Calculated properties

According to HSE06+D3, a sheet of Y2GeCl2 (R-3m) (2 layers) has a cleaving energy of 0.17 J m-2.
According to rVV10, a sheet of Ac2SiBr2 (P-3m1) (1 layer) has a cleaving energy of 0.27 J m-2.
According to r²SCAN+D3(BJ), a two-dimensional crystal of platinum niobium sulfide (PtNb2S6) (C2/m) (layer count 1) has a cleaving energy of 0.44 J m-2.
At the r²SCAN+rVV10 level, a two-dimensional crystal of lead tin selenide (PbSnSe2) (R3m) (3L) shows a cleaving energy of 1.12 J m-2.
At the r²SCAN+D3(BJ) level, a two-dimensional crystal of zirconium vanadium selenide (ZrVSe4) (P2/m) (2L) shows a cleaving energy of 0.44 J m-2.
According to r²SCAN+D3(BJ), a two-dimensional crystal of hafnium tantalum titanium selenide (HfTaTi2Se8) (Cm) (2L) has a cleaving energy of 0.43 J m-2.
At the r²SCAN+D3(BJ) level, a sheet of β-As2Te3 (R-3m) (2 layers) shows a cleaving energy of 0.38 J m-2.
At the HSE06+D3 level, a sheet of Sc2O2ClBr (Pmm2) (1 layer) shows a cleaving energy of 0.16 J m-2.